{"formula": "LaAu", "sg": "Cmcm", "xc": "isotropic Eliashberg theory in PBEsol", "superconducting transition temperature from isotropic Eliashberg theory [K]": 0.0}
{"formula": "rock-salt SnTe", "sg": "Fm-3m", "xc": "DFT-HSE06", "remark": "doubtful: the step to a band edge, which was taken from another method's bands, may not hold here", "theoretical band gap [eV]": 0.00, "experiment": "band gap = 0.18 eV (NaCl type, 300 K)"}
{"formula": "Cu7O8", "sg": "Fm-3m", "xc": "DFT-r2SCAN", "average volume per atom [Å³ per atom]": 12.2}
{"formula": "SnSSe", "sg": "Pmn21", "case": "ultrathin sheet, 2-layer", "xc": "PBE+D3(BJ)", "energy of cleavage [J/m2]": 0.34}
{"formula": "CdZn3S4", "sg": "P-43m", "xc": "phonons at Γ and the response to a field (r2SCAN)", "static relative permittivity supplied to AMSET": 8.8, "effective polar optical phonon energy ħω_po [meV]": 40}
{"formula": "SrMnO3", "sg": "Pm-3m", "xc": "DFT-r2SCAN", "mass density [g/cm3]": 5.81, "signed distance to the hull of all other phases (positive above) [meV atom⁻¹]": 38, "cohesive energy per atom [eV per atom]": 5.30}
{"formula": "Cs2PdBr5", "sg": "P4/mmm", "xc": "r2SCAN+rVV10", "average volume per atom [Å³ per atom]": 36.5}
{"formula": "K2MgSi2N4", "sg": "C222", "xc": "DFT-HSE06", "average volume per atom [Å³ per atom]": 15.2}